Calculated properties

Na5Pr4Si4O16F (space group I-4) was studied in r2SCAN, where its electron Frohlich coupling equals 3.15, its electron polaron binding equals 167 meV, its electron polaron mass equals 1.0 m_e, its hole Frohlich coupling equals 15.4 and its mean longitudinal polar phonon equals 51 meV. Sr2OTe (space group P4/nmm) was studied in r2SCAN+rVV10 and r2SCAN, where its electron Frohlich coupling equals 1.71, its electron polaron binding equals 56 meV, its electron polaron mass equals 0.51 m_e, its hole Frohlich coupling equals 3.21, its hole polaron binding equals 108 meV and its mean longitudinal polar phonon equals 32 meV. tetragonal HfBa2O2S2 (space group I4/mmm) was studied in r2SCAN, where its electron Frohlich coupling equals 2.89, its electron polaron binding equals 129 meV, its electron polaron mass equals 1.3 m_e, its hole Frohlich coupling equals 2.89, its hole polaron binding equals 127 meV and its hole polaron mass equals 1.3 m_e. tetragonal GaInCu2S4 (space group I-42m) was studied in r2SCAN, where its electron Frohlich coupling equals 0.244, its electron polaron binding equals 8.5 meV, its electron polaron mass equals 0.14 m_e, its hole Frohlich coupling equals 0.558, its hole polaron binding equals 20 meV and its hole polaron mass equals 0.77 m_e. Within r2SCAN+rVV10 and r2SCAN, olivine-type ZnLi2I4 is found to have an electron Frohlich coupling of 2.35, an electron polaron binding of 73 meV, an electron polaron mass of 1.0 m_e, a hole Frohlich coupling of 4.12, a hole polaron binding of 131 meV and a hole polaron mass of 8.6 m_e. rhombohedral Pr(HCO2)3 (space group R3m) was studied in r2SCAN, where its electron Frohlich coupling equals 3.83, its electron polaron binding equals 205 meV, its electron polaron mass equals 3.2 m_e, its hole Frohlich coupling equals 8.90 and its mean longitudinal polar phonon equals 51 meV. Within r2SCAN, cubic GeAs4S8 (space group F-43m) is found to have an electron Frohlich coupling of 0.801, an electron polaron binding of 22 meV, an electron polaron mass of 0.33 m_e, a hole Frohlich coupling of 1.30, a hole polaron binding of 36 meV and a hole polaron mass of 0.93 m_e. orthorhombic AlAsS4 (space group I222) was studied in r2SCAN+rVV10 and r2SCAN, where its electron Frohlich coupling equals 0.840, its electron polaron binding equals 43 meV, its electron polaron mass equals 1.1 m_e, its hole Frohlich coupling equals 1.13, its hole polaron binding equals 57 meV and its hole polaron mass equals 2.2 m_e. orthorhombic PbTl4I6 (space group Pbam) was studied in r2SCAN+rVV10 and r2SCAN, where its electron Frohlich coupling equals 2.24, its electron polaron binding equals 26 meV, its electron polaron mass equals 0.52 m_e and its mean longitudinal polar phonon equals 11 meV. Within r2SCAN+rVV10 and r2SCAN, hexagonal In2S3 (space group P6_1) is found to have an electron Frohlich coupling of 0.775, an electron polaron binding of 26 meV, an electron polaron mass of 0.25 m_e, a hole Frohlich coupling of 2.67 and a hole polaron binding of 93 meV. Within r2SCAN, triclinic Nb2Ba6O11 (space group P1) is found to have an electron Frohlich coupling of 5.61 and a mean longitudinal polar phonon of 55 meV. Within r2SCAN, orthorhombic ZnNa2S2 (space group Ibam) is found to have an electron Frohlich coupling of 1.69, an electron polaron binding of 55 meV, an electron polaron mass of 0.37 m_e, a hole Frohlich coupling of 3.95 and a hole polaron binding of 134 meV.